First-principles data

La2NiGe3 (Pmm2) by r2SCAN → atomic volume 22.3 A^3/atom
V-Fe-Al compound VFe6Al (P4/mmm) by r2SCAN → imaginary part of the dielectric constant due to interband transitions at 3 eV 18, imaginary part of the dielectric constant due to interband transitions at 5 eV 6.7
BaAuSF (Cmme), N atom occupying a S lattice site, in the growth that favours it most by r2SCAN with HSE06 band edges → ΔEf(q = +1) with the Fermi energy at the VBM 4.17 eV, ΔEf(q = 0) with the Fermi energy at the VBM 3.68 eV, ΔEf(q = -1) with the Fermi energy at the VBM 4.96 eV
Pt-Cu-Al compound PtCuAl4 (C2/m), (001)-oriented surface, 21.1 Å film by SG4 (remark: doubtful: it includes the strain energy of another functional's geometry) → surface energy γ 1.98 J/m2
Y6Ni2Pd (Immm) by r2SCAN → N(EF) 0.83 per eV per atom
Tl2Np2ZrSe6 (thallium neptunium zirconium selenide) (C2/m) by r2SCAN+rVV10 → a-axis hole effective mass 0.32 mₑ, hole effective mass along b 0.67 mₑ
ZrPN3 (C2/c), CB electrons by r2SCAN + SOC → (S²σ/τ)_max at T = 300 K 14 ×10¹⁰ W/(m K² s), (S²σ/τ)_max at T = 600 K 26 ×10¹⁰ W/(m K² s), (S²σ/τ)_max at T = 900 K 34 ×10¹⁰ W/(m K² s)
Ba3Ag2Zn2P4 (barium silver zinc phosphide) (P-3m1) by r2SCAN+rVV10 → N(EF) 0.030 per eV per atom